When GdBiFe2O6(100) (No. 26) is calculated with r2SCAN, the E_surf is 0.7 J/m^2.
When TaW5(331) (No. 65) is calculated with r2SCAN, the E_surf is 3.7 J/m^2.
We ran r2SCAN on PbAl2Sb2O7(0001) (No. 155) and found that its E_surf is 0.4 J/m^2.
We ran HSE06 on the (101) surface of NiGe4 (P4/nbm) (5.7 Å film) (remark: doubtful: it includes the strain energy of another functional's geometry) and found that its E_surf is 0.6 J/m^2.